First-principles data

Calculations on La4ScTe5 (R-3m) with r²SCAN yield a unit cell volume (hexagonal axes, Z = 3) of 970.8 Å³ and a volume per atom of 32.36 Å³.
Calculations on ZnAs$_2$ (P$\bar{3}$m1) with GGA-PBEsol yield a unit cell volume (Z = 1) of 55.20 Å³.
Calculations on SiIn (I-4m2) with GGA-PBEsol yield a volume of the unit cell (Z = 2) of 82.02 Å³.
With r²SCAN, we obtain for Sn3SiGe4 (P-43m) a unit cell volume (8 atoms) of 213.6 Å³.
Calculations on Ni2TaPO7 (Cm) with MACE-MPA-0 (machine-learned potential) (remark: not the ground state) yield a cell volume V of 268.8 Å³, a number of formula units Z of 2 and a volume per atom of 12.22 Å³.
With PET-OMAD-S (machine-learned potential), we obtain for MgHg$_2$Te$_3$ (Imm2) a volume of the conventional unit cell (Z = 2) of 410.0 Å³.
Calculations on GeSi$_7$ (P$\bar{4}$3m) with SCAN yield a volume of the unit cell of 162.3 Å³ and a number of formula units Z of 1.
With PET-OMAD-S (machine-learned potential), we obtain for MgCdHgS3 (Cm) a unit cell volume (12 atoms) of 289.3 Å³.
With r²SCAN, we obtain for Na$_2$DyWO$_8$P (Ibca) a volume of the unit cell (104 atoms) of 1496 Å³.
Calculations on In$_2$BiTe$_2$ (R$\bar{3}$m) with r2SCAN+rVV10 yield a unit cell volume (hexagonal axes, Z = 6) of 1074 Å³ and a volume per atom of 35.80 Å³.
With r²SCAN, we obtain for Ti$_2$ZrK$_6$O$_9$ (Cm) a unit cell volume of 1190 Å³ and a number of formula units Z of 4.
Calculations on MgAg (Cmcm) with PET-MAD-S 1.6 (machine-learned potential) yield a cell volume V (8 atoms) of 150.6 Å³ and a volume per atom of 18.83 Å³.